According to DFT (r2SCAN), tetragonal NiRh₉Pt₂ (space group P4/mmm) has a volume of 13.8 Å³ per atom.
At the DFT-PBEsol level, monoclinic LaSe₂ (space group C2/m) shows a volume of 28.5 Å³ per atom.